First-principles data

orthorhombic YTi2 [Cmcm] by r²SCAN -> plasma frequency 2.18 eV, rms Fermi velocity 2.39 ×10⁵ m/s, resistivity times mean free path 26.6 ×10⁻¹⁶ Ω m², lowest plasma frequency 1.60 eV, highest plasma frequency 2.74 eV, resistivity times mean free path along best axis 17.6 ×10⁻¹⁶ Ω m²
tetragonal Sc2Zn2In [P4/mbm] by r²SCAN -> plasma frequency 3.70 eV, rms Fermi velocity 4.29 ×10⁵ m/s, resistivity times mean free path 16.1 ×10⁻¹⁶ Ω m², lowest plasma frequency 2.76 eV, highest plasma frequency 5.08 eV, resistivity times mean free path along best axis 8.43 ×10⁻¹⁶ Ω m²
Sc3Ga5 [Pnma] by r²SCAN -> plasma frequency 2.71 eV, rms Fermi velocity 3.31 ×10⁵ m/s, resistivity times mean free path 24.0 ×10⁻¹⁶ Ω m², lowest plasma frequency 2.50 eV, highest plasma frequency 2.87 eV, resistivity times mean free path along best axis 21.7 ×10⁻¹⁶ Ω m²
rhombohedral V2GaN [R3m] by r²SCAN -> plasma frequency 3.39 eV, rms Fermi velocity 2.86 ×10⁵ m/s, resistivity times mean free path 13.4 ×10⁻¹⁶ Ω m², lowest plasma frequency 2.11 eV, highest plasma frequency 3.87 eV, resistivity times mean free path along best axis 10.9 ×10⁻¹⁶ Ω m²
tetragonal SmPd2As2 [I4/mmm] by r²SCAN -> plasma frequency 4.25 eV, rms Fermi velocity 6.75 ×10⁵ m/s, resistivity times mean free path 19.0 ×10⁻¹⁶ Ω m², lowest plasma frequency 4.02 eV, highest plasma frequency 4.68 eV, resistivity times mean free path along best axis 15.4 ×10⁻¹⁶ Ω m²
Ca3Zn2Ge3 [Cmcm] by r²SCAN -> plasma frequency 1.22 eV, rms Fermi velocity 3.92 ×10⁵ m/s, resistivity times mean free path 151 ×10⁻¹⁶ Ω m², lowest plasma frequency 0.84 eV, highest plasma frequency 1.62 eV, resistivity times mean free path along best axis 103 ×10⁻¹⁶ Ω m²
tetragonal MgRh2Cu [P4/mmm] by r²SCAN -> plasma frequency 5.87 eV, rms Fermi velocity 5.10 ×10⁵ m/s, resistivity times mean free path 8.10 ×10⁻¹⁶ Ω m², lowest plasma frequency 5.81 eV, highest plasma frequency 5.99 eV, resistivity times mean free path along best axis 7.65 ×10⁻¹⁶ Ω m²
tetragonal La3MgN3 [P4/mmm] by r²SCAN -> plasma frequency 2.60 eV, rms Fermi velocity 3.39 ×10⁵ m/s, resistivity times mean free path 29.0 ×10⁻¹⁶ Ω m², lowest plasma frequency 2.32 eV, highest plasma frequency 3.08 eV, resistivity times mean free path along best axis 20.2 ×10⁻¹⁶ Ω m²